Computed values

Task: estimate the PBEsol result for In2Ga2AsSb3 [Pmm2, No. 25].
Answer: unit-cell volume (8 atoms) 239.6 Å³

Task: estimate the r²SCAN result for La5IrS4 [I4/m, No. 87].
Answer: unit-cell volume 524.2 Å³ and number of formula units Z 2

Q: What does LDA give for Na4HI3 [Pm-3m, No. 221]?
A: The unit-cell volume (8 atoms) is 228.8 Å³.

Q: What does r²SCAN give for Ba2Ag3InGa4 [P-4m2, No. 115]?
A: The unit-cell volume is 239.7 Å³, the number of formula units Z is 1 and the volume per atom is 23.97 Å³.

Task: estimate the r2SCAN+rVV10 result for ZnIr2Se4 [Fd-3m].
Answer: unit-cell volume (Z = 8) 1143 Å³ and volume per atom 20.41 Å³

Q: What does LDA give for In2PbGeI4Br2 [Cm, No. 8]?
A: The unit-cell volume is 695.9 Å³ and the number of atoms in the cell is 20.

Q: What does PET-OMat-S+D3(BJ) (machine-learned potential) give for LuSb2O4Cl [P4/mmm]?
A: The unit-cell volume (Z = 1) is 120.0 Å³.

Q: What does r²SCAN give for ε-Au3In?
A: The unit-cell volume is 147.1 Å³ and the number of formula units Z is 2.

Q: What does r²SCAN give for MgGeAs2 [I-42d, No. 122]?
A: The unit-cell volume (16 atoms) is 394.6 Å³ and the volume per atom is 24.66 Å³.

Q: What does r2SCAN+rVV10 give for Sc9Te2 [Cmc2_1, No. 36]?
A: The unit-cell volume (Z = 8) is 2087 Å³.

Q: What does r2SCAN+rVV10 give for MgSnSe2 [Pnma]?
A: The unit-cell volume (Z = 4) is 431.4 Å³ and the volume per atom is 26.96 Å³.

Task: estimate the r²SCAN result for Ba5NiO2 [I4/mmm, No. 139].
Answer: unit-cell volume (16 atoms) 632.8 Å³

Q: What does r2SCAN-L give for CuPS [Pmn2_1, No. 31]?
A: The unit-cell volume is 97.94 Å³, the number of atoms in the cell is 6 and the volume per atom is 16.32 Å³.

Q: What does MACE-MPA-0 (machine-learned potential) give for In4B2As3Sb3 [C2]?
A: The unit-cell volume is 624.5 Å³, the number of atoms in the cell is 24 and the volume per atom is 26.02 Å³.

Q: What does PBEsol give for GeSi3C [Cm, No. 8]?
A: The unit-cell volume is 322.8 Å³ and the number of formula units Z is 4.

Q: What does MACE-MPA-0 (machine-learned potential) give for ZrTaNbRu3 [P4mm, No. 99]?
A: The unit-cell volume (6 atoms) is 100.4 Å³.